Calculations on LaSn3 on Si(110) with r2SCAN meta-GGA yield an interface energy of 0.84 J/m².
With MACE-MPA-0 (machine-learned potential), we obtain for YInSe3 [Pnma] a lowest optical phonon at the zone centre (negative if imaginary) of -36.22 cm⁻¹.
Calculations on orthorhombic La4SbP3 [No. 47] with r2SCAN+rVV10 yield a formation energy of -1.70 eV per atom.
With r2SCAN+rVV10, we obtain for monoclinic Ba6RhP2I3 [No. 12] an electron mass (at 12° from [10−1]) of 1.1 m_e, an electron mass (at 8° from [101]) of 1.4 m_e and an electron mass (along b) of 1.6 m_e.
Calculations on Ti3Ir2Au [P4/mmm] with r2SCAN meta-GGA (remark: metallic, and in good metals electrons carry most of the heat) yield a bulk over shear modulus of 2.50, a longitudinal sound speed of 4.85 km/s, a transverse sound speed of 2.48 km/s, a mean sound speed of 2.77 km/s, a Debye temperature of 330 K and a minimum lattice thermal conductivity of 0.87 W/(m K).
Calculations on BaTi8O16 [C2/c] with r2SCAN+U yield a shear modulus of 43 GPa and a Young's modulus of 117 GPa.
With r2SCAN+rVV10, we obtain for Ga3Se4 [P-43m] an elastic constant (C11) of 34.0 GPa, an elastic constant (C12) of 32.8 GPa and an elastic constant (C44) of 0.1 GPa.
Calculations on tetragonal BaLu2PdO5 [No. 127] with r2SCAN shifted to the HSE06 gap yield a refractive index at 589 nm (across c) of 2.20 and a refractive index at 589 nm (along c) of 2.32.
Calculations on BiGaO2S [P4mm] with r2SCAN meta-GGA yield a volume of 16.1 Å³ per atom.
With GW (G0W0@r2SCAN), we obtain for monoclinic La3SbO3 [No. 12] a quasiparticle weight at valence top of 0.76 and a quasiparticle weight at conduction bottom of 0.77.
With r2SCAN+U, we obtain for monoclinic Ba3Mn2RuO9 [No. 12] a largest atomic moment of 2.97 μB, a magnetisation of 0.00 T and a lead of parallel spins over the best other order of -74 meV per magnetic atom.
With r2SCAN meta-GGA, we obtain for cubic Ca6Sn2O [No. 225] a mean electron effective mass of 0.17 electron masses.
With r2SCAN+rVV10, we obtain for a-SiAlOxNy (Si:Al = 75:25, O:N = 51:49) (remark: a learned potential made the glass) an electronic dielectric constant of 3.20 and a static dielectric constant of 6.91.
With DFT-LDA, we obtain for tetragonal TaNb2Si2 [No. 127] a density of states within about 0.4 eV of the Fermi level of 0.562 states/eV per atom.
With r2SCAN+rVV10, we obtain for a-Sn0.79Si0.13Zn0.08O1.92 (remark: a learned potential made the glass) a density of 5.91 g/cm³.
Calculations on orthorhombic ZnMnHfS4(001) surface [No. 74] (outermost layer Hf2S4, subsurface Zn) with r2SCAN meta-GGA yield a work function of 4.73 eV.
With r2SCAN meta-GGA, we obtain for CaRh6SiAs3 [P-6m2] a bulk modulus of 193 GPa.
With r2SCAN meta-GGA, we obtain for Y4Al2S [C2/m] a volume of 25.5 Å³ per atom.
Calculations on iseite (Mn2Mo3O8) with r2SCAN+U yield a rms displacement at 298 K (Mn, c) of 0.070 Å, a rms displacement at 298 K (Mn, perpendicular to c) of 0.079 Å, a rms displacement at 298 K (Mo, c) of 0.063 Å, a rms displacement at 298 K (Mo, perpendicular to c) of 0.055 Å, a rms displacement at 298 K (O, c) of 0.077 Å and a rms displacement at 298 K (O, perpendicular to c) of 0.074 Å.
With r2SCAN meta-GGA, we obtain for alpha-dimagnesium tricarbide ((001) in-plane biaxial strain of -3.6%) a longest distance from C to its first shell of neighbours of 1.317 Å and a strain normal to the (001) plane of 3.544 %.
Calculations on a neutral vacant N site (VN) in tetragonal Ca4Pd2N [No. 139] (supercell of 35 atoms) with HSE12s yield a density of states within about 0.4 eV of the Fermi level of 0.402 states/eV per atom.
With r2SCAN meta-GGA, we obtain for tetragonal Mg2Pt9In [No. 123] a permittivity at 633 nm (ε1) of 1.3 and a permittivity at 633 nm (ε2) of 32.
Calculations on a Ti-on-Cu antisite defect (TiCu) in tetragonal Rb2Cu2TiS4 [No. 132] with HSE06 hybrid DFT yield a transition level above valence band (+1/0) of 1.47 eV, a transition level below conduction band (+1/0) of 1.17 eV, a transition level above valence band (0/-1) of 2.60 eV and a transition level below conduction band (0/-1) of 0.04 eV.
Calculations on monoclinic Sr4Ca4Mn7TiO24 [No. 8] with r2SCAN+U yield a gap slope with pressure of 24.1 meV/GPa, a theoretical gap slope with log volume of -4.57 eV, a theoretical least direct gap slope with log volume of -4.54 eV, a log moment slope with log volume of 0.49 and a hydrostatic bulk modulus of 190 GPa.